DFT results

CaCrO₄ (calcium chromate(VI)) (I4₁/amd), dysprosium substitutional on calcium (Dy_Ca) by r2SCAN with HSE06 band edges (remark: further charges may be stable; Its formation energy is below zero at every Fermi level, so either the crystal takes up this defect in bulk, or a competing phase that would limit it isn't listed) -> non-4f unpaired-electron count for net charge +1 0.00, non-4f unpaired-electron count for net charge 0 1
Mo₄Nd₂TlLiO₁₆ (C2/c), neodymium-on-lithium antisite (Nd_Li) by r2SCAN with HSE06 band edges (remark: further charges may be stable) -> non-4f unpaired-electron count for net charge +2 0.00, non-4f unpaired-electron count for net charge +1 1, non-4f unpaired-electron count for net charge 0 0.00
CsK₂HoP₂O₈ (P3̄m1), zirconium substitutional on holmium (Zr_Ho) by r2SCAN with HSE06 band edges -> non-4f unpaired-electron count for net charge +1 0.00, non-4f unpaired-electron count for net charge 0 1, non-4f unpaired-electron count for net charge -1 2
NbGaSr₂O₆ (I4/m), praseodymium substitutional on strontium (Pr_Sr) by r2SCAN with HSE06 band edges (remark: further charges may be stable) -> non-4f unpaired-electron count for net charge +1 0.00, non-4f unpaired-electron count for net charge 0 1